Simulation summary

Calculations on AgScMnCl₆ (P312) with TASK (remark: another spin order may be lower) yield a total spin moment of 5.00 μB/formula unit.

With r²SCAN, we obtain for Sr₆PdAu (R-3) a net magnetic moment of 0.29 μB/formula unit.

Calculations on Mn₂FeRu (F-43m) with r²SCAN yield a magnetic moment of 0.00 μB/formula unit.

Calculations on CrPbO4 (Cmmm) with BLYP (remark: another spin order may be lower) yield a total spin moment of 1.98 μB per formula unit.

Calculations on inverse perovskite La₃SnN with PBE yield a net magnetic moment per f.u. of 0.00 μ_B.

Calculations on NaGd₂CrS₅ (Cmcm) with PBE yield a net magnetic moment of 11.00 μB/formula unit.

Calculations on Pd2B (Pnnm) with PBE yield a total magnetic moment per formula unit of 0.00 μB.

With r²SCAN, we obtain for Mg2CoRuP2 (Ibam) a net magnetic moment of 0.00 μB per formula unit.

Calculations on Bi₂Ge₃Te₆ (R3m) with optB86b-vdW yield a net magnetic moment of 0.00 μB/formula unit.

With r²SCAN, we obtain for NaCa₂Pd₃H₂ (P4/mmm) a total spin moment per formula unit of 0.00 μB.

Calculations on Hg2OI (C2/c) with PBE yield a total spin moment of 0.00 μB per formula unit.

With HSE06, we obtain for MgFe₂O₃ (P-3m1) a magnetic moment of 0.00 μB per formula unit.

With PW91, we obtain for rock-salt CrN (remark: not the ground state) a net magnetic moment per f.u. of 2.10 μ_B.

Calculations on BaNi₂Ge₂O₇ (I4/mmm) with HSE06 (remark: not the ground state) yield a total magnetic moment of 4.00 μB/formula unit.

With r²SCAN+rVV10, we obtain for LiCu3Se3 (C2/m) a total spin moment of 0.00 μB/formula unit.

Calculations on Mg₈V₅O₁₆ (P1) with r²SCAN+U (remark: the magnetic order is undecided) yield a total magnetic moment per formula unit of 0.00 μB.

Calculations on CaNb₄O₈ (Cm) with r²SCAN+rVV10 yield a net moment of 0.00 μB/formula unit.

Calculations on MAX-phase V₂GeC with r²SCAN yield a net magnetic moment of 0.00 μB/formula unit.

With r²SCAN+rVV10, we obtain for rhombohedral CsGeI₃ a magnetic moment per formula unit of 0.00 μB.

Calculations on HgTiS₂ (R-3m) with r²SCAN yield a total spin moment of 0.00 μB per formula unit.

Calculations on Si₂Te₃ (C2) with HSE06+D3 yield a magnetic moment per formula unit of 0.00 μB.

Calculations on Rb₂OsCl₄Br₂ (I4/mmm) with mTASK (remark: another spin order may be lower) yield a magnetic moment per formula unit of 2.00 μB.

With HISS, we obtain for Pt₃Ni₄Cu (I4/mmm) (remark: another spin order may be lower) a net magnetic moment of 4.09 μB per formula unit.

Calculations on Mg₂MnAu₉ (P4/mmm) with r²SCAN yield a magnetic moment of 0.00 μB/formula unit.

Calculations on ScNiCr₂O₆ (R3) with LAK (remark: not the ground state) yield a magnetic moment per formula unit of 7.0 μB.

With PBEsol+SOC, we obtain for MgTiCu₂ (P4/mmm) a total magnetic moment per formula unit of 0.40 μB.

Calculations on NaLi3CoTeO6 (C2) with r²SCAN+U yield a magnetic moment per formula unit of 0.00 μB.

Calculations on TiPt₂Al₄ (R-3m) with HSE12s (remark: other calculations of this phase find no net moment) yield a total spin moment of 1.35 μB/formula unit.

Calculations on Pt₄Te₃I₄ (P-1) with r²SCAN+rVV10 yield a net magnetic moment of 0.00 μB per formula unit.

Calculations on Li₅Mn₆N₆ (C2/m) with r²SCAN yield a magnetic moment per formula unit of 0.00 μB.

Calculations on MoSb₄ (P4/mcc) with r²SCAN+rVV10 yield a net magnetic moment of 0.00 μB per formula unit.

Calculations on BaCrCdH₆ (P-6m2) with r²SCAN yield a magnetic moment of 2.59 μB per formula unit.